GaCr3HfSe8 in R3m was studied in r2SCAN and PBEsol+U, where its maximum longitudinal piezoelectric stress coefficient equals 0.16 C m⁻², its effective d33 along the optimum direction equals 1.9 pC/N, its maximum shear piezoelectric coefficient d equals 4.5 pC/N, its magnitude of dh equals 2.1 pC/N, its longitudinal g_max equals 13.9 mV m/N and its max. coupling kt² equals 0.2 %.
Within r2SCAN+U and HSE06, WVMg₂O₆ in P1 is found to have a maximum longitudinal piezoelectric stress coefficient of 0.83 C m⁻², an effective d33 along the optimum direction of 3.9 pC/N, a maximum shear piezoelectric coefficient d of 6.3 pC/N, a magnitude of dh of 0.9 pC/N, a longitudinal g_max of 21.1 mV m/N and a max. coupling kt² of 1.2 %.
BiAg₃S₃ in R3c was studied in DFT (r2SCAN), where its maximum longitudinal piezoelectric stress coefficient equals 0.83 C m⁻², its effective d33 along the optimum direction equals 43.1 pC/N, its maximum shear piezoelectric coefficient d equals 48.8 pC/N, its magnitude of dh equals 22.7 pC/N, its longitudinal g_max equals 290 mV m/N and its max. coupling kt² equals 15.4 %.
Tm3Au3Sb4 in I-43d was studied in DFT (r2SCAN), where its maximum longitudinal piezoelectric stress coefficient equals 1.21 C m⁻², its effective d33 along the optimum direction equals 13.9 pC/N, its maximum shear piezoelectric coefficient d equals 24.0 pC/N, its magnitude of dh equals 0.0 pC/N, its longitudinal g_max equals 45.3 mV m/N and its max. coupling kt² equals 3.4 %.